We ran HSE06 on Sb<sub>2</sub>AsS<sub>2</sub> (C2/m) (carriers: electrons) and found that its effective mass m* of electrons along the axis of smallest mass from the HSE06 hybrid functional is 0.09 m0, its largest principal electron effective mass (HSE06) is 1.41 m0, its assured electron DOS mass m<sub>de</sub> calculated with the HSE06 hybrid functional is 0.44 m0, its HSE06 Fermi surface complexity factor for electrons is 2.6, its assured electron complexity factor (HSE06) is 2.6 and its minimum same-k energy spacing from the lowest conduction band to the next near the conduction band minimum in HSE06 is 0.42 eV.